Computed values

Q: What does DFT-r2SCAN give for hexagonal TmMn2(0001) (space group P63/mmc) (terminated by half a plane of Mn, with Tm beneath)?
A: The surface energy is 1.62 J/m2.

Q: What does DFT-r2SCAN give for monoclinic Ga(SO4)F(10-1) (space group C2/c) (O-terminated, with GaSO2F beneath)?
A: The surface energy is 0.67 J/m2.

Q: What does DFT-r2SCAN give for orthorhombic Yb2HfO4(121) (space group Pbam) (remark: may be polar)?
A: The surface energy is 1.53 J/m2.

Q: What does HISS give for the (10-10) surface of CaPd2NiGa4 (space group R-3m) (4.8 Å film) (remark: doubtful: it includes the strain energy of another functional's geometry)?
A: The surface energy is 1.15 J/m2.

Task: estimate the DFT-r2SCAN result for cubic Rb2LiTbCl6(111) (space group Fm-3m).
Answer: surface energy 0.20 J/m2

Q: What does DFT-r2SCAN give for rhombohedral NiPtO3(01-12) (space group R3c) (remark: may be polar)?
A: The surface energy is 1.48 J/m2.

Task: estimate the DFT-r2SCAN result for tetragonal Ti4Fe2Pd3Sn4(103) (space group P42/nmc).
Answer: surface energy 1.60 J/m2

Task: estimate the r2SCAN+rVV10 result for tetragonal dysprosium sulfofluoride(001) (space group P4/nmm).
Answer: surface energy 0.72 J/m2